Computed values

formula & space group & functional & net magnetic moment μ [μB/atom] \\
\hline
Cu2CrTi3(PO4)6 & P1 & r2SCAN+U & 0.06 \\